Computed values

We ran DFT (r2SCAN) on ScMg14Ag in P4/mmm and found that its energy above hull is 33 meV/atom, its cohesive energy is 1.94 eV/atom, its states at Fermi level is 0.37 per eV per atom, its unenhanced Sommerfeld coefficient is 13.9 mJ/(mol K²) and its density is 2.33 g/cm³.

When orthorhombic MoAl2 in Cmcm, No. 63 is calculated with PBEsol+DMFT, the electronic heat capacity coefficient γ is 2.586 mJ/(mol K²).

When PdCuAsSeS in Cmc21 is calculated with PBEsol+DMFT, the electronic heat capacity coefficient γ is 5.285 mJ/(mol K²).

When tetragonal Cu2Co2PtNi in P4/mmm, No. 123 is calculated with PBEsol+DMFT, the electronic heat capacity coefficient γ is 129.36 mJ/(mol K²).

We ran DFT (r2SCAN) on La2Co9Al in Cmmm and found that its energy above hull is 84 meV/atom, its cohesive energy is 4.53 eV/atom, its states at Fermi level is 0.78 per eV per atom, its unenhanced Sommerfeld coefficient is 22.1 mJ/(mol K²) and its density is 7.66 g/cm³.

We ran DFT (r2SCAN) on tetragonal IrPd2Zn4 in I4/mmm, No. 139 and found that its energy above hull is 26 meV/atom, its cohesive energy is 3.47 eV/atom, its states at Fermi level is 0.26 per eV per atom, its unenhanced Sommerfeld coefficient is 4.27 mJ/(mol K²), its density is 10.43 g/cm³ and its formation energy with spin-orbit coupling is -0.437 eV/atom.

When Mg5InSn6 in Immm is calculated with DFT (r2SCAN), the energy above hull is 122 meV/atom, the cohesive energy is 2.58 eV/atom, the states at Fermi level is 0.36 per eV per atom, the unenhanced Sommerfeld coefficient is 10.3 mJ/(mol K²), the density is 5.46 g/cm³ and the formation energy with spin-orbit coupling is -0.039 eV/atom.

When CaAl12Si4O27 in P-3 is calculated with DFT (r2SCAN), the isochoric heat capacity (50 K) is 26 J/(mol K), the isochoric heat capacity (100 K) is 141 J/(mol K), the isochoric heat capacity (200 K) is 458 J/(mol K), the isochoric heat capacity (298 K) is 682 J/(mol K), the isochoric heat capacity (600 K) is 955 J/(mol K) and the isochoric heat capacity (1000 K) is 1043 J/(mol K).

When trigonal lithium niobate (LiNbO3) is calculated with r2SCAN, quasi-harmonic to first order, at constant pressure, with the electrons' part, if any, the heat capacity at constant pressure at 300 K by r2SCAN is 96.5 J/(mol K). Experiment gives LiNbO3 (R3c) a heat capacity of 93 J/(mol K) (single crystal, 298 K, congruent composition, Li/Nb = 0.944).

We ran r2SCAN+rVV10 on orthorhombic Ba(OH)2·3H2O in Pnma, No. 62 and found that its isochoric heat capacity (50 K) is 34 J/(mol K), its isochoric heat capacity (100 K) is 81 J/(mol K), its isochoric heat capacity (200 K) is 133 J/(mol K), its isochoric heat capacity (298 K) is 168 J/(mol K), its isochoric heat capacity (600 K) is 231 J/(mol K) and its isochoric heat capacity (1000 K) is 274 J/(mol K).

When tetragonal MgSnBi2 in I-42d, No. 122 is calculated with r2SCAN+rVV10, the isochoric heat capacity (50 K) is 49.2 J/(mol K), the isochoric heat capacity (100 K) is 75.2 J/(mol K), the isochoric heat capacity (200 K) is 91.6 J/(mol K), the isochoric heat capacity (298 K) is 96.0 J/(mol K), the isochoric heat capacity (600 K) is 98.8 J/(mol K) and the isochoric heat capacity (1000 K) is 99.6 J/(mol K).

When cubic RhAsSe in P2_13, No. 198 is calculated with DFT-PBEsol, the lowest optical phonon at the zone centre (negative if imaginary) is 122.9 cm⁻¹, the mean linear thermal expansion coefficient at 300 K is 6.975 10⁻⁶/K, the mean Grüneisen parameter at 300 K is 1.456, the heat capacity at constant pressure at 300 K is 69.33 J/(mol K) and the entropy at 298.15 K is 82.77 J/(mol K).

We ran DFT (r2SCAN) on monoclinic KAgZrSeS2 in P2_1/m, No. 11 and found that its isochoric heat capacity (50 K) is 51.6 J/(mol K), its isochoric heat capacity (100 K) is 98.4 J/(mol K), its isochoric heat capacity (200 K) is 132.0 J/(mol K), its isochoric heat capacity (298 K) is 141.0 J/(mol K), its isochoric heat capacity (600 K) is 147.6 J/(mol K) and its isochoric heat capacity (1000 K) is 148.8 J/(mol K).

When orthorhombic LiBaGe2 in Pnma, No. 62 is calculated with DFT (r2SCAN), the energy above hull is 0.0 meV/atom, the cohesive energy is 3.46 eV/atom, the states at Fermi level is 0.22 per eV per atom, the unenhanced Sommerfeld coefficient is 2.08 mJ/(mol K²) and the density is 4.68 g/cm³.

When PdSe6Br2 in P-1 is calculated with r2SCAN+rVV10, the vibrational entropy (50 K) is 70.2 J/(mol K), the vibrational entropy (100 K) is 161.1 J/(mol K), the vibrational entropy (200 K) is 289.8 J/(mol K), the vibrational entropy (298 K) is 373.5 J/(mol K), the vibrational entropy (600 K) is 526.5 J/(mol K) and the vibrational entropy (1000 K) is 639.9 J/(mol K).

We ran DFT (r2SCAN) on tetragonal Zr2PtGe2 in P4/mbm, No. 127 and found that its energy above hull is 129 meV/atom, its cohesive energy is 5.86 eV/atom, its states at Fermi level is 0.57 per eV per atom, its unenhanced Sommerfeld coefficient is 6.65 mJ/(mol K²), its density is 9.76 g/cm³ and its formation energy with spin-orbit coupling is -0.886 eV/atom.

When CaZrV2O8 in I-4m2 is calculated with r2SCAN, harmonic, at constant volume, the harmonic heat capacity at 298 K by r2SCAN is 220 J/(mol K).

When hexagonal HoPt2In in P6_3/mmc, No. 194 is calculated with DFT (r2SCAN), the isochoric heat capacity (50 K) is 52.0 J/(mol K), the isochoric heat capacity (100 K) is 82.0 J/(mol K), the isochoric heat capacity (200 K) is 94.8 J/(mol K), the isochoric heat capacity (298 K) is 97.2 J/(mol K), the isochoric heat capacity (600 K) is 99.2 J/(mol K) and the isochoric heat capacity (1000 K) is 99.6 J/(mol K).

When rutile vanadium dioxide (VO2) is calculated with PBEsol+DMFT, the electronic heat capacity coefficient γ is 21.453 mJ/(mol K²).

When orthorhombic CaScO(BO3) in Pnma, No. 62 is calculated with r2SCAN, quasi-harmonic to first order, at constant pressure, with the electrons' part, if any, the heat capacity at constant pressure at 300 K by r2SCAN is 121.1 J/(mol K).

We ran PBEsol+DMFT on CrW5Pt2 in P-4m2 and found that its electronic heat capacity coefficient γ is 26.040 mJ/(mol K²).

When tetragonal ZrIr2Pd in P4/mmm, No. 123 is calculated with DFT (r2SCAN), the energy above hull is 88 meV/atom, the cohesive energy is 6.74 eV/atom, the states at Fermi level is 0.61 per eV per atom, the unenhanced Sommerfeld coefficient is 5.72 mJ/(mol K²), the density is 15.49 g/cm³ and the formation energy with spin-orbit coupling is -0.724 eV/atom.

When SrAlTaO5 in C2/c is calculated with DFT (r2SCAN), the isochoric heat capacity (50 K) is 24.0 J/(mol K), the isochoric heat capacity (100 K) is 60.8 J/(mol K), the isochoric heat capacity (200 K) is 115.2 J/(mol K), the isochoric heat capacity (298 K) is 147.2 J/(mol K), the isochoric heat capacity (600 K) is 182.4 J/(mol K) and the isochoric heat capacity (1000 K) is 192.8 J/(mol K).

When monoclinic Sr2Cu2In in C2/c, No. 15 is calculated with DFT (r2SCAN), the energy above hull is 54 meV/atom, the cohesive energy is 2.97 eV/atom, the states at Fermi level is 0.67 per eV per atom, the unenhanced Sommerfeld coefficient is 7.85 mJ/(mol K²) and the density is 5.45 g/cm³.